Simulation summary

r2SCAN predicts that CaWO4 (P2/c) (-1.6% biaxial strain in the (100) plane) has a cell parameter a of 5.223 Å, a unit cell dimension b of 5.623 Å, a lattice constant c of 5.106 Å, a mass density of 6.396 g/cm3, a mean nearest-neighbour (NN) spacing of 1.904 Å and a minimum first-shell coordination distance d_min of O of 1.777 Å. Measurements on unstrained CaWO4 (I41/a) find a density of 6.06 g/cm³ (phosphor). r²SCAN+D3(BJ) gives C10H5ClO3 (P-1) (at 4 GPa) a cell parameter a of 3.508 Å, a unit cell dimension b of 5.527 Å, a lattice constant c of 17.89 Å, a mass density of 2.018 g/cm3, a mean nearest-neighbour (NN) spacing of 1.213 Å and a minimum first-shell coordination distance d_min of Cl of 1.727 Å. r2SCAN predicts that FeN2 (Pnnm, #58) has a cell parameter a of 3.814 Å, a unit cell dimension b of 4.601 Å, a lattice constant c of 2.570 Å, a mass density of 6.175 g/cm3, a mean nearest-neighbour (NN) spacing of 1.522 Å and a minimum interatomic distance of 1.317 Å. PBEsol predicts that CaCu5-type YCo5 has a cell parameter a of 4.829 Å, a lattice constant c of 3.893 Å, a mass density of 8.100 g/cm3 and a mean nearest-neighbour (NN) spacing of 2.460 Å. Experimentally, YCo5 (P6/mmm) has a = 4.94, c = 3.98 Å (CaCu5 type) and a density of 7.59 g/cm³ (hexagonal).